First-principles data

compound & space group & case & functional & result \\
\hline
NbFe₄Si₂ & No. 136 & - & r²SCAN & N(E_F) 0.72 per eV per atom \\
PtCuAuIn & No. 119 & - & r²SCAN & lightness (L*) 77; CIE a* 5; CIELAB b* 1; CIELAB chroma 6 \\
Y₄PtAsSe₂ & No. 10 & - & r²SCAN & C46 17.4 GPa \\
TaMo₆ & No. 166 & ε_biax = -2% in the (0001) plane & EAM (force field) & strain energy E_s 16.92 meV/atom; half-trace of the in-plane stress tensor (compression negative) -8.579 GPa \\
Ti3P-type La₃Ge & - & - & r²SCAN & average partial charge on lanthanum by Bader partitioning 0.66 e; average partial charge on germanium by Bader partitioning -1.97 e \\
TlHfO(AsO₄) & No. 76 & - & r²SCAN & volumetric mass density 6.63 g/cm^3; formation energy ΔE_cp relative to the most competing phases 7 meV/atom; cohesive energy E_c 5.42 eV per atom \\
Ti₂CoP & No. 11 & - & r²SCAN & volume 13.8 Å³ per atom \\
La3Zn2In3 & Cmcm & - & r²SCAN & C11 102 GPa; C12 34.4 GPa; C13 32.7 GPa; C22 95.4 GPa; C23 24.2 GPa; C33 109 GPa \\